We ran r2SCAN+D3(BJ)-ATM on Al$_{4}$GaAs$_{4}$Sb in R3m and found that its cell volume (hexagonal axes) is 712.9 Å³ and its number of atoms in the cell is 30.
We ran r²SCAN on MgCaTe2 in P4/mmm and found that its cell volume (4 atoms) is 118.8 Å³.
We ran Stillinger-Weber (force field) on Zn$_{3}$CdSe$_{3}$Te in R3m and found that its cell volume (hexagonal axes) is 609.9 Å³ and its number of atoms in the cell is 24.
We ran r²SCAN on FeB$_{7}$ in Imm2 and found that its cell volume is 496.6 Å³, its number of atoms in the cell is 64 and its volume per atom is 7.760 Å³.
We ran PET-OMat-S (machine-learned potential) on zinc-blende AlAs and found that its cell volume (8 atoms) is 188.4 Å³ and its volume per atom is 23.56 Å³.
We ran GGA-PBEsol on NbC in P-6m2 and found that its cell volume is 22.70 Å³ and its number of atoms in the cell is 2.
We ran GGA-PBE on MgMnGe4 in I4/mcm and found that its cell volume is 407.3 Å³ and its number of atoms in the cell is 24.
We ran r²SCAN on Ag18ZnN6Se5O18 in P1 and found that its cell volume is 701.3 Å³, its number of atoms in the cell is 48 and its volume per atom is 14.61 Å³.
When Zn$_{6}$Y$_{2}$Ge$_{3}$ in P-62m is calculated with r2SCAN+rVV10, the cell volume (11 atoms) is 193.4 Å³.
When xenotime YPO$_{4}$ in I4$_{1}$/amd is calculated with PET-OMAD-S (machine-learned potential), the cell volume (24 atoms) is 285.2 Å³.
We ran r²SCAN on Mg23ZnSb4As4N8 in Amm2 and found that its cell volume is 1248 Å³ and its number of atoms in the cell is 80.
We ran r2SCAN+rVV10 on Ag$_{2}$BaSiTeSe$_{3}$ in P1 and found that its cell volume (8 atoms) is 216.9 Å³ and its volume per atom is 27.11 Å³.
We ran vdW-DF-cx on YCl$_{3}$ in P6$_{3}$/mcm and found that its cell volume (8 atoms) is 256.7 Å³.
When SnTaTi$_{2}$ in P4/mmm is calculated with GGA-PBEsol, the cell volume (4 atoms) is 70.52 Å³ and the volume per atom is 17.63 Å³.
When BiMnSbO$_{6}$ in P312 is calculated with HISS, the cell volume is 112.9 Å³ and the number of atoms in the cell is 9.
When ClF$_{5}$ in Cmc2$_{1}$ is calculated with PET-OMAD-S+D3(BJ) (machine-learned potential) (remark: doubtful: it relaxed to a cell whose proportions differ from the given one's by over 8%), the cell volume (24 atoms) is 363.5 Å³.